Within PBE, hexagonal As2FGaHf in P-6m2 is found to have a unit cell volume (Z = 1) of 106.1 Å³ and a volume per atom of 21.22 Å³.

LiO6Si2V clinopyroxene in C2/c was studied in r2SCAN+U, where its unit cell volume equals 415.6 Å³ and its number of formula units Z equals 4.

Within r2SCAN+D3(BJ)-ATM, monoclinic Cd2Cs2Li2SeTe3 in C2 is found to have a unit cell volume of 646.6 Å³ and a number of formula units Z of 2.

orthorhombic Zr-Ir-Cu compound ZrIrCu in Cmcm was studied in r²SCAN, where its unit cell volume (12 atoms) equals 196.2 Å³.

Within r²SCAN, cubic Ca-La-Sn compound CaLaSn6 in Fm-3m is found to have a unit cell volume (Z = 4) of 873.6 Å³ and a volume per atom of 27.30 Å³.

AlSb in P63/mmc was studied in r2SCAN-L, where its unit cell volume (Z = 2) equals 93.45 Å³ and its volume per atom equals 23.36 Å³.

monoclinic Mg4Se3Te5Zn4 in Pm was studied in PET-OMat-S+D3(BJ) (machine-learned potential), where its unit cell volume equals 450.3 Å³ and its number of formula units Z equals 1.

Within r2SCAN+rVV10, RbAg2SbS4 in I-42m is found to have a unit cell volume (16 atoms) of 405.4 Å³ and a volume per atom of 25.34 Å³.

Within r²SCAN, hexagonal Pr-Ni-In compound PrNiIn in P-62m is found to have a unit cell volume (9 atoms) of 196.0 Å³ and a volume per atom of 21.78 Å³.

Within r²SCAN, tetragonal Mg-Be-Al compound Mg14BeAl in P4/mmm is found to have a unit cell volume of 338.6 Å³ and a number of atoms in the cell of 16.

Within r2SCAN+rVV10, trigonal Sr-Ca-Bi compound SrCa2Bi2 in P-3m1 is found to have a unit cell volume of 187.8 Å³ and a number of formula units Z of 1.

hexagonal Zr-Ag-Al compound ZrAgAl in P-62m was studied in PET-OMAD-S (machine-learned potential), where its unit cell volume equals 164.6 Å³ and its number of atoms in the cell equals 9.

orthorhombic barium yttrium nickel oxide BaY2NiO5 in Immm was studied in r2SCAN+U, where its unit cell volume (18 atoms) equals 246.6 Å³.

triclinic GeO12Si2Sn3 in P1 was studied in PBE, where its unit cell volume (Z = 1) equals 289.0 Å³.

Within r2SCAN+U, monoclinic GeMoO6Ti in Pc is found to have a unit cell volume of 187.2 Å³, a number of formula units Z of 2 and a volume per atom of 10.40 Å³.

Within revTPSS, cerussite (lead(II) carbonate) in Pnma is found to have a unit cell volume of 272.0 Å³, a number of formula units Z of 4 and a volume per atom of 13.60 Å³.

Within PET-OMat-S (machine-learned potential), tetragonal AsIn4Sb3 in I-42m is found to have a unit cell volume of 555.1 Å³ and a number of atoms in the cell of 16.

Within MS2, FeSi-type cobalt monosilicide is found to have a unit cell volume of 83.91 Å³ and a number of formula units Z of 4.

rhombohedral Nb-V-Ga compound Nb2V3Ga in R-3m was studied in r²SCAN, where its unit cell volume (hexagonal axes, Z = 9) equals 811.6 Å³.

La2Fe2Si2C in C2/m was studied in r²SCAN, where its unit cell volume (Z = 2) equals 256.8 Å³ and its volume per atom equals 18.34 Å³.

Within vdW-DF-cx, cubic potassium fluoride (KF) in Fm-3m is found to have a unit cell volume of 153.3 Å³ and a number of atoms in the cell of 8.

BaTaNbO6 in Cm was studied in r2SCAN+SOC, where its unit cell volume equals 282.1 Å³ and its number of atoms in the cell equals 18.

trigonal lanthanum titanium aluminum oxide La3TiAl2O9 in P-3m1 was studied in r²SCAN, where its unit cell volume equals 169.7 Å³, its number of atoms in the cell equals 15 and its volume per atom equals 11.32 Å³.

orthorhombic iron iridium silicide FeIrSi8 in Cmmm was studied in PBEsol, where its unit cell volume equals 296.5 Å³, its number of formula units Z equals 2 and its volume per atom equals 14.82 Å³.